A neutral vanadium-on-palladium antisite (site 1 of 4) in Hf2VPd9 (space group P4/mmm) (24-atom cell) was studied in r2SCAN meta-GGA (remark: doubtful), where its net spin magnetic moment per cell equals 7.834 μ_B.
P substituting for Sn in Sr2SnO4 (space group P42/ncm) (1 in 4) was studied in HSE06 hybrid DFT (remark: doubtful), where its net spin magnetic moment per cell equals 0.500 μ_B and its maximum spin magnetic moment on a single atom equals 0.109 μ_B.
A molybdenum-for-gallium substitution (MoGa) in 2H β-gallium(II) selenide (1 in 16) was studied in rev-vdW-DF2 (remark: doubtful), where its net spin magnetic moment per cell equals 1 μ_B and its maximum spin magnetic moment on a single atom equals 0.793 μ_B.
Within rVV10+U, a neutral hydrogen interstitial defect (H_i) in UCu2P2O10 (space group C2/m) (30-atom cell) (remark: doubtful) is found to have a net spin magnetic moment per cell of 0.029 μ_B and a maximum spin magnetic moment on a single atom of 0.541 μ_B.